First-principles data

We ran r2SCAN and HSE06 on hexagonal CrBeLa3S7 (space group P63) and found that its static relative permittivity is 16.2.

We ran r²SCAN on tetragonal Cu2YGdO2S2 (space group P4mm) and found that its average QTAIM atomic volume of Gd is 15.1 Å^3, its average QTAIM atomic volume of Y is 13.3 Å^3, its average QTAIM atomic volume of Cu is 12.4 Å^3, its average QTAIM atomic volume of O is 12.2 Å^3 and its average QTAIM atomic volume of S is 22.5 Å^3.

When Lu(10-11) on top of BaSe(100) is calculated with r2SCAN+rVV10, the minimum interfacial distance is 2.86 Å and the dipole potential step across the interface is 1.21 eV.

We ran r²SCAN on ScPtZn2 (space group Fm-3m) (remark: metallic, and in good metals electrons carry most of the heat) and found that its bulk/shear modulus ratio is 3.12, its v_l is 4.46 km s⁻¹, its transverse sound velocity is 2.11 km s⁻¹, its average sound velocity is 2.38 km s⁻¹, its T_D is 286 K and its minimum lattice thermal conductivity is 0.79 W/m·K.

When YbNp(PO4)2 (space group C2) is calculated with r²SCAN, the ΔH_f is -3.08 eV per atom.

When neutral V_Bi in tetragonal BiY2O2 (space group I4/mmm) (Bi-rich) is calculated with r²SCAN, the unrelaxed E_form is 1.60 eV.

When Cr_i migration in rhombohedral Al2O3 (space group R-3c) (corundum, q=+3, unpaired electrons: 3) is calculated with HSE06 (remark: 1 of the search's elastic bands or relaxations gave no result, which could hide a lower path), the E_m along [0 0 1] is 3.34 eV.

We ran r2SCAN+rVV10 on orthorhombic NiSr3As2 (space group Pnma) and found that its orbital-resolved DOS at E_F for Sr 4d (eV⁻¹ per Sr atom) is 0.059, its orbital-resolved DOS at E_F for Ni 3d (eV⁻¹ per Ni atom) is 0.15, its orbital-resolved DOS at E_F for As 4s (eV⁻¹ per As atom) is 0.002 and its orbital-resolved DOS at E_F for As 4p (eV⁻¹ per As atom) is 0.039.

We ran r²SCAN on tetragonal Zn2ZrHf (space group P4/mmm) and found that its density of states at the Fermi level with spin-orbit coupling is 0.18 per eV per atom and its spin-orbit-corrected cohesive energy E_coh is 3.92 eV per atom.

When NbPd3(112) on top of GeS(100) is calculated with r2SCAN+rVV10 (remark: this method failed a lab check: work of separation), the ideal work of separation is 1.54 J m⁻².

We ran r²SCAN on monoclinic Bi2W3O16Te2 (space group C2/c) (at 300 K) and found that its Λ_median of heat-carrying phonons is 3.7 nm, its median v_g of heat-carrying phonons is 1.5 km s⁻¹ and its median τ_ph (heat carriers) is 3.1 ps.

When hexagonal Bi2AuAgSr2 (space group P-6m2) is calculated with r2SCAN+rVV10, the volume-normalized absorption cross section of a small nanosphere in water (400–700 nm) is 13 μm²/μm³ and the volume-normalized absorption cross section of a small nanosphere in water (700–1350 nm) is 2.1 μm²/μm³.

When TaNbW2C3 (space group R3m) is calculated with PET-OMat-S (machine-learned potential), the polycrystalline shear modulus in the Voigt-Reuss-Hill approximation is 104.0 GPa, the Young's modulus E in the Hill approximation is 278.2 GPa, the elastic stiffness c11 is 462.3 GPa, the elastic stiffness c12 is 171.7 GPa, the elastic stiffness c13 is 217.9 GPa and the elastic stiffness c33 is 428.4 GPa.

We ran r2SCAN shifted to the HSE06 gap on cubic WN2 (space group Fd-3m) and found that its refractive index in the long-wavelength limit is 2.77, its electronic contribution to the dielectric constant is 7.67, its real part of the complex refractive index at 589 nm is 3.49, its energy at which direct absorption first reaches 1 per micrometre is 1.41 eV, its calculated onset–gap separation (E_onset − E_gap) is 0.01 eV and its energy at which direct absorption first reaches 10 per micrometre is 1.84 eV.

We ran HSE06 with spin–orbit coupling on electrons in PNF2 (space group Cmc21) and found that its maximum S²σ/τ at 300 K is 20 ×10¹⁰ W/(m K² s), its maximum S²σ/τ at 600 K is 43 ×10¹⁰ W/(m K² s) and its maximum S²σ/τ at 900 K is 66 ×10¹⁰ W/(m K² s).

When BaO2 (space group C2/c) is calculated with r²SCAN, the bulk/shear modulus ratio is 1.90, the v_l is 4.50 km s⁻¹, the transverse sound velocity is 2.50 km s⁻¹, the average sound velocity is 2.79 km s⁻¹, the T_D is 325 K and the minimum lattice thermal conductivity is 0.81 W/m·K.